Ca2 Mg1 (Cmcm) / r2SCAN meta-GGA / nearest neighbours (Ca–Mg) 3.41 Å